With r²SCAN, we obtain for V2RuIr [Immm] a net magnetization of 0.00 μB per atom.
With r²SCAN, we obtain for PdCuAuIn [F-43m] an absorptive part of the interband relative permittivity at 0.5 eV of 15, an absorptive part of the interband relative permittivity at 0.75 eV of 3.7, an absorptive part of the interband relative permittivity at 1 eV of 1.6, an absorptive part of the interband relative permittivity at 1.25 eV of 0.89, an absorptive part of the interband relative permittivity at 1.5 eV of 0.55 and an absorptive part of the interband relative permittivity at 2 eV of 1.8.
With r²SCAN, we obtain for monoclinic Ru3Ba2O10 [C2/m] a ∂Eg/∂p of -26.9 meV/GPa, a calculated volume deformation potential of the band gap aV of 1.36 eV, a calculated derivative of the smallest direct gap with respect to ln V of 1.21 eV, a d(log moment)/d(log volume) of 2.21 and a bulk modulus under hydrostatic loading of 50.4 GPa.
Calculations on orthorhombic AuPtCaSr [Amm2] with r²SCAN yield a reflectance (λ = 450 nm) of 45 %, a reflectance (λ = 550 nm) of 48 %, a reflectance (λ = 633 nm) of 43 % and a reflectance (λ = 650 nm) of 42 %.
With HSE06, we obtain for monoclinic TiCrNaS4 [Cm] (P = 2.5 GPa) a largest single-site spin moment (m_max) of 2.894 Bohr magnetons.
Calculations on CuCdPu2O8 [Cmmm] with r²SCAN+U yield a mean Bader effective charge QB of Cu of 1.30 e, a mean Bader effective charge QB of Cd of 1.41 e, a mean Bader effective charge QB of Pu of 2.71 e and a mean Bader effective charge QB of O of -1.02 e.
With PBEsol+U, of the electrons alone, at long wavelengths, we obtain for monoclinic FeCa4O5 [C2/m] a linear birefringence of 0.007 and a refractive index of 2.038.
Calculations on monoclinic AgCa2Sb2 [C2/m] with r²SCAN+rVV10 yield an absorptive part of the interband relative permittivity at 3 eV of 12 and an absorptive part of the interband relative permittivity at 5 eV of 6.6.